Calculated properties

With r2SCAN, we obtain for Hf2GeSb (P63/mmc) a mean atomic volume of 22.0 Å³ per atom.
Calculations on Fe3Ge2 (P-6m2) with r2SCAN yield a magnetic moment of 1.40 μB per atom. In experiments on Fe1.5Ge (alloy, Ni2In type, P63/mmc), the saturation moment per atom is 0.84 μB.
With r2SCAN+rVV10, we obtain for LuOAt (P4/nmm) a m_h (∥ ab) of 0.35 m_0 and a hole effective mass along c of 7.0 m_0.
With r2SCAN+U, we obtain for Sr3Fe2O4Cl2 (I4/mmm) a mean Bader charge on strontium atoms of 1.59 e, a mean Bader charge on iron atoms of 1.29 e, a mean Bader charge on oxygen atoms of -1.42 e and a mean Bader charge on chlorine atoms of -0.83 e.
Calculations on holes in Ag2Sc2HfS6 (P-31m) with r2SCAN with spin–orbit coupling (remark: The undoped crystal's own electrons and holes change the coefficient by 10 μV/K or more up to 10¹⁸ per cm³ at 900 K, and the second set's often at heavier doping and lower temperature too. Those values hang on the gap, and on giving electrons and holes the same relaxation time. r2SCAN usually makes a gap too narrow. HSE06 gives these bands a gap of 1.82 eV) yield a largest ratio of power factor to scattering time at 300 K of 31 ×10¹⁰ W/(m K² s), a largest ratio of power factor to scattering time at 600 K of 59 ×10¹⁰ W/(m K² s) and a largest ratio of power factor to scattering time at 900 K of 85 ×10¹⁰ W/(m K² s).
Calculations on the amorphous SiO2/largely crystalline HfO2 stack with an Mo–Dy oxide layer, 75% Mo and 25% Dy with r2SCAN (remark: a learned potential made the glass) yield a Vth change of -0.153 V, a thickness added by the inserted layer of 4.012 angstrom and a formation energy per cation from the crystalline oxide of -0.241 eV.
With r2SCAN, we obtain for Ta3RuAl2C (Fd-3m) an unsigned quadrupole coupling constant (QCC) of Ru of 41.8 MHz, a position of the highest-frequency peak in the ruthenium NQR spectrum of 12.5 MHz, an electric field gradient (EFG) V_zz at aluminum nuclei of 1.34 ×10²¹ V/m², an Al quadrupolar asymmetry parameter η_Q of 0.00, an unsigned quadrupole coupling constant (QCC) of Al of 4.74 MHz and a position of the highest-frequency peak in the aluminum NQR spectrum of 1.42 MHz.
With HSE06, we obtain for Sb4GaNAs4 (I-4) a mean atomic volume of 24.3 Å³ per atom.
Calculations on P63/mmc K3P(10-10) on C2/c BiO2(100) with r2SCAN+rVV10 yield a work of separation per unit area of 1.41 J m-2 and a smallest cross-interface atomic separation of 2.52 angstrom.
With PBEsol with spin–orbit coupling, we obtain for Sc2Ga2Te (R-3m) a temperature coefficient of resistivity at 300 K of 0.37 % per K, a resistivity ρ at T = 77 K of 3.4 micro-ohm cm, a lowest 8 nm nanowire resistivity among the three axes at 300 K of 67 micro-ohm cm, a current-weighted carrier mean free path ℓ (300 K) of 17 nm, a Drude lifetime τ_D at T = 300 K of 28 fs and a κ_e (Wiedemann–Franz, 300 K) of 30 W/m·K.
With r2SCAN, we obtain for FeCu12In3 (P4/mmm) (+1.5% uniaxial deformation along [100]) a mean atomic volume of 13.3 Å³ per atom.
With r2SCAN+rVV10, we obtain for SnO (Pmn21) (at 600 K) a median mean free path Λ of thermal energy carriers of 52 nm, a thermal-conductivity-weighted median phonon group velocity of 2.1 km s⁻¹ and a median phonon lifetime (heat-carrying modes) of 21 ps.
Calculations on Hf2AuC (P63/mmc) with r2SCAN yield a modulus of rigidity of 63.9 GPa, a tensile modulus of 170 GPa, a Poisson ratio (ν) of 0.33, a mass density of 14.3 g/cc, a bulk modulus of 169 GPa and a universal anisotropy index A^U of 0.76.
Calculations on LiGeSeS (P1) with r2SCAN+D4 yield a mass density of 3.56 g/cc and a decomposition energy (negative if stable) of 22 meV atom⁻¹.
With r2SCANh, of the electrons alone, at long wavelengths, we obtain for Rb4NaTa5O15 (Pm) a double refraction of 0.065 and a real part of the refractive index of 2.128.
With vdW-DF3-opt2, we obtain for CsLi2RhCl6 (R-3) (remark: doubtful) a harmonic mean of the directional hole effective masses of 3.384 m_0.
With r2SCAN, we obtain for Sc2Pt2Bi (P4/mbm) an average Bader volume of Sc of 10.7 Å^3, an average Bader volume of Pt of 25.3 Å^3 and an average Bader volume of Bi of 27.3 Å^3.
Calculations on KTlS3 (Cmc21) (strained +3.38% in shear between [001] and [010]) with evGW@r2SCAN yield a calculated E_g of 2.41 eV.
With r2SCAN, we obtain for ScTi3Pd12 (P4/mmm) a shortest Ti–Pd bond length of 2.69 angstrom, a first-neighbor distance r(Pd–Pd) of 2.74 angstrom and a shortest Sc–Pd bond length of 2.77 angstrom.
With r2SCAN, we obtain for Ba2Mg(BO3)2 (R-3m) a magnetic moment of 0.00 μB per atom.
With r2SCAN, we obtain for RbCdF3 (R-3c) an electric field gradient (EFG) V_zz at fluorine nuclei of 7.95 ×10²¹ V/m² and a F quadrupolar asymmetry parameter η_Q of 0.01.
With r2SCAN+rVV10, we obtain for Fm-3m ThSe(100) on Pmmm KAuO2(010) a smallest cross-interface atomic separation of 3.20 angstrom and a potential step due to the interface dipole of 0.48 eV.
Calculations on Sm2Pd2Pb (P4/mbm) with r2SCAN yield a DOS(E_F) of 0.53 per eV per atom.
With r2SCAN, we obtain for SrSn2Se5 (C2/c) a mass density of 5.23 g/cc, a decomposition energy (negative if stable) of 45 meV atom⁻¹ and a cohesive energy of 3.49 eV/atom.